Within r2SCAN+U, CoPO4 (P21/c) is found to have a valence-band separation E$_{v1}$ − E$_{v2}$ within the VBM spin channel of 0.00 eV. Within r2SCAN+U+rVV10, RbMnIBr$_{2}$ (P2$_{1}$/m) is found to have a valence-band separation E$_{v1}$ − E$_{v2}$ within the VBM spin channel of 0.01 eV. Tl3CuMn2Cl8 (P-3m1) was studied in r2SCAN+U+rVV10, where its valence-band separation E$_{v1}$ − E$_{v2}$ within the VBM spin channel equals 0.02 eV. C$_{4}$N$_{5}$S$_{3}$ (P$\bar{1}$) was studied in r2SCAN+rVV10, where its valence-band separation E$_{v1}$ − E$_{v2}$ within the VBM spin channel equals 0.02 eV. Within r2SCAN+U, columbite-type MnTa$_{2}$O$_{6}$ is found to have a valence-band separation E$_{v1}$ − E$_{v2}$ within the VBM spin channel of 0.00 eV. Within r2SCAN+U+rVV10, Cs$_{2}$CaCoCl$_{6}$ (Fm$\bar{3}$m) is found to have a valence-band separation E$_{v1}$ − E$_{v2}$ within the VBM spin channel of 0.00 eV. Within r2SCAN+rVV10, Tl$_{3}$NpSb$_{2}$Te$_{6}$ (C2/m) is found to have a valence-band separation E$_{v1}$ − E$_{v2}$ within the VBM spin channel of 0.30 eV. KAg$_{2}$FeV$_{2}$O$_{8}$ (P$\bar{3}$) was studied in r2SCAN+U, where its valence-band separation E$_{v1}$ − E$_{v2}$ within the VBM spin channel equals 0.01 eV. CeAgBr$_{6}$ (P$\bar{1}$) was studied in r2SCAN+rVV10, where its valence-band separation E$_{v1}$ − E$_{v2}$ within the VBM spin channel equals 0.30 eV. Cd1 F6 Mn1 Tl2 (Fm-3m, #225) was studied in r2SCAN+U, where its valence-band separation E$_{v1}$ − E$_{v2}$ within the VBM spin channel equals 0.31 eV. Within r2SCAN+U, Mg$_{2}$FeTaO$_{6}$ (R3) is found to have a valence-band separation E$_{v1}$ − E$_{v2}$ within the VBM spin channel of 0.00 eV. Within r2SCAN+rVV10, PaSnSe$_{3}$ (P2$_{1}$/m) is found to have a valence-band separation E$_{v1}$ − E$_{v2}$ within the VBM spin channel of 0.00 eV.